Computed values

| crystal | symmetry | method | result |
|---|---|---|---|
| orthorhombic lithium cyanide | Pnma | r2SCAN meta-GGA | conventional cell volume 209.9 Å³; number of formula units Z 4 |
| rhombohedral LaCe3Ac4N8 | R-3m | r2SCAN meta-GGA | conventional cell volume (hexagonal axes, 48 atoms) 901.9 Å³ |